{"compound": "glassy Ge–Sb–Te–S (18 at.% Ge, 42 at.% Sb, 17 at.% Te and 23 at.% S)", "method": "r²SCAN+rVV10", "remark": "a learned potential made the glass", "density [g/cm³]": 5.211, "Young's modulus [GPa]": 27.947, "mean coordination": 2.893, "mean bond length [Å]": 2.679, "formation energy [eV/atom]": -0.021}
{"compound": "amorphous Si82Al10Ba8 oxynitride with 69% N", "method": "r²SCAN+rVV10", "remark": "a learned potential made the glass", "density [g/cm³]": 3.24}
{"compound": "AuNbSbTe4", "space_group": "Cmc21", "method": "r²SCAN+rVV10", "density [g/cm³]": 7.30, "energy above competing phases [meV/atom]": 80, "cohesive energy [eV/atom]": 3.57, "states at Fermi level [per eV per atom]": 0.21}
{"compound": "perovskite YMnO3", "method": "r²SCAN+U", "density [g/cm³]": 5.60, "energy above competing phases [meV/atom]": 7, "lab value": "YMnO3 (hexagonal, P63cm): density = 5.14 g/cm³ (single crystal)"}
{"compound": "Al3O4(OH)", "space_group": "Cc", "method": "DFT-r2SCAN", "density [g/cm³]": 3.82, "energy above competing phases [meV/atom]": 36, "cohesive energy [eV/atom]": 5.95}
{"compound": "Mg2ZrAlB8", "space_group": "P2/m", "method": "DFT-r2SCAN", "density [g/cm³]": 3.63, "energy above competing phases [meV/atom]": 131, "cohesive energy [eV/atom]": 5.46, "states at Fermi level [per eV per atom]": 0.11}
{"compound": "Th2SbTe", "space_group": "R-3m", "method": "DFT-r2SCAN", "density [g/cm³]": 9.25, "energy above competing phases [meV/atom]": 26, "cohesive energy [eV/atom]": 5.32, "states at Fermi level [per eV per atom]": 0.78}
{"compound": "Y2TeSe3", "space_group": "P-4m2", "method": "DFT-r2SCAN", "density [g/cm³]": 6.105, "mean distance to the nearest neighbour [Å]": 2.930, "mean distance from Te to its 5 nearest neighbours [Å]": 3.004, "mean distance from Se to its 5 nearest neighbours [Å]": 3.015}
{"compound": "glassy Ga–Se (17 at.% Ga and 83 at.% Se)", "method": "r²SCAN+rVV10", "remark": "a learned potential made the glass", "density [g/cm³]": 4.44}
{"compound": "KPd2Se3", "space_group": "P-3m1", "method": "r²SCAN+rVV10", "density [g/cm³]": 5.39, "energy above competing phases [meV/atom]": 8, "cohesive energy [eV/atom]": 3.64}
{"compound": "amorphous Ga45Sn35Zn20 oxide", "method": "r²SCAN+rVV10", "remark": "a learned potential made the glass", "density [g/cm³]": 6.02}
{"compound": "Mg3SnP2Se2", "space_group": "Pmmm", "method": "r²SCAN+rVV10", "density [g/cm³]": 3.21, "energy above competing phases [meV/atom]": 68, "cohesive energy [eV/atom]": 3.55}
{"compound": "Au2SnMoS6", "space_group": "P1", "method": "r²SCAN+rVV10", "density [g/cm³]": 5.99, "energy above competing phases [meV/atom]": 39, "cohesive energy [eV/atom]": 4.01}
{"compound": "Sr4Cu4TeSSe4", "space_group": "P-1", "method": "DFT-r2SCAN", "density [g/cm³]": 4.994, "mean distance to the nearest neighbour [Å]": 2.581, "lattice constant a [Å]": 6.211, "lattice constant b [Å]": 7.370, "lattice constant c [Å]": 9.064, "mean distance from the Sr site to its first shell of neighbours [Å]": 3.294}
{"compound": "Ag23Hg(AsO4)7(SO4)", "space_group": "P1", "method": "DFT-HSE06", "density [g/cm³]": 6.48, "energy above competing phases [meV/atom]": 19}
{"compound": "GdBiO3", "space_group": "P31m", "method": "DFT-r2SCAN", "density [g/cm³]": 9.07, "energy above competing phases [meV/atom]": 102, "cohesive energy [eV/atom]": 5.40}
{"compound": "melt-quenched amorphous Zr–Mo (77 at.% Zr and 23 at.% Mo)", "method": "DFT-r2SCAN", "remark": "a learned potential made the glass", "density [g/cm³]": 7.142, "mean coordination": 12.503, "mean bond length [Å]": 3.140, "formation energy [eV/atom]": 0.130}
{"compound": "BiOF", "space_group": "P3m1", "method": "r²SCAN+D3(BJ)", "density [g/cm³]": 8.207, "mean distance to the nearest neighbour [Å]": 2.344, "lattice constant a [Å]": 3.686, "mean distance from the O site to its 3 nearest neighbours [Å]": 2.279, "lab value": "BiOF (zavaritskite, P4/nmm): density = 9 g/cm³ (measured specific gravity)"}
{"compound": "CdBe4Te5", "space_group": "I-4m2", "method": "DFT-r2SCAN", "density [g/cm³]": 5.25, "energy above competing phases [meV/atom]": 37, "cohesive energy [eV/atom]": 3.21}
{"compound": "InAl4P4Sb", "space_group": "R3m", "method": "DFT-r2SCAN", "density [g/cm³]": 3.356, "mean distance to the nearest neighbour [Å]": 2.415, "lattice constant a [Å]": 4.027, "lattice constant c [Å]": 49.51, "mean distance from the Sb site to its 4 nearest neighbours [Å]": 2.587}
{"compound": "Y3Au4Ge2Si2", "space_group": "Immm", "method": "DFT-r2SCAN", "density [g/cm³]": 9.76}
{"compound": "Ba4In3Al", "space_group": "Pmm2", "method": "DFT-r2SCAN", "density [g/cm³]": 4.70}
{"compound": "Mo2Be17", "space_group": "R-3m", "method": "DFT-r2SCAN", "density [g/cm³]": 3.54, "energy above competing phases [meV/atom]": 9, "cohesive energy [eV/atom]": 4.14, "states at Fermi level [per eV per atom]": 0.30}
{"compound": "Co2O(PO4)", "space_group": "C2/c", "method": "r²SCAN+U", "density [g/cm³]": 4.40}
{"compound": "Ga12OS11", "space_group": "P321", "method": "HSE06+D3", "density [g/cm³]": 4.11}
{"compound": "Sr7Ni2Pd15", "space_group": "P-3m1", "method": "DFT-PBEsol", "density [g/cm³]": 8.55, "energy above competing phases [meV/atom]": 29, "states at Fermi level [per eV per atom]": 0.49}
{"compound": "NaBa3Ti5Ta3O21", "space_group": "Cmc2_1", "method": "DFT-r2SCAN", "density [g/cm³]": 6.08, "energy above competing phases [meV/atom]": 26, "cohesive energy [eV/atom]": 6.72}
{"compound": "BiIn3Te6", "space_group": "P21/m", "method": "r²SCAN+rVV10", "density [g/cm³]": 5.99, "energy above competing phases [meV/atom]": 22}
{"compound": "Ce5C2Br9", "space_group": "Pnma", "method": "r²SCAN+U", "density [g/cm³]": 5.12}
{"compound": "glassy niobium titanium oxide (Ti/(Nb+Ti) = 0.5)", "method": "r²SCAN+rVV10", "remark": "a learned potential made the glass", "density [g/cm³]": 4.281, "Young's modulus [GPa]": 96.154, "mean coordination of the cations": 5.604, "mean bond length [Å]": 1.950, "formation energy [eV/atom]": -3.045}
{"compound": "LaAu3C3", "space_group": "P3m1", "method": "DFT-r2SCAN", "density [g/cm³]": 10.16, "energy above competing phases [meV/atom]": 54, "cohesive energy [eV/atom]": 5.68, "states at Fermi level [per eV per atom]": 0.23}
{"compound": "Mg3In2S6", "space_group": "R3", "method": "r²SCAN+rVV10", "density [g/cm³]": 3.07, "energy above competing phases [meV/atom]": 78, "cohesive energy [eV/atom]": 3.87}